Calculated properties

AlAs$_2$GaO$_8$ [P-1], (010) face by HSE06, as a correction to r2SCAN+rVV10 -> surface ionisation energy by HSE06 10.08 eV
Cr$_2$O$_8$PbTl$_2$ [R-3m], (0001) face by HSE06, as a correction to r2SCAN+rVV10 (remark: the crystal distorts in a learned potential) -> surface ionisation energy by HSE06 6.28 eV, surface electron affinity by HSE06 3.34 eV
AlCdCuTe$_3$ [Cm], (010) face by HSE06, as a correction to r2SCAN+rVV10 -> surface ionisation energy by HSE06 5.18 eV, surface electron affinity by HSE06 3.67 eV
AlAsK$_2$S [Pbam], (010) face, atoms: as cut by HSE06, as a correction to r2SCAN+rVV10 -> surface ionisation energy by HSE06 3.14 eV, surface electron affinity by HSE06 0.50 eV
Cs$_2$NaO$_4$V [P2$_1$/m], (100) face by HSE06, as a correction to r2SCAN+rVV10 -> surface ionisation energy by HSE06 5.60 eV, surface electron affinity by HSE06 0.02 eV
CsSe$_3$TbZn [Cmcm], (010) face by HSE06, as a correction to r2SCAN+rVV10 (remark: 4f levels left out) -> surface ionisation energy by HSE06 3.39 eV, surface electron affinity by HSE06 at the most stable face 0.41 eV
(0 0 1) Cu2MgSiTe4 surface [I-42m, No. 121] by HSE06, as a correction to r2SCAN+rVV10 -> surface ionisation energy by HSE06 5.05 eV, surface electron affinity by HSE06 at the most stable face 3.50 eV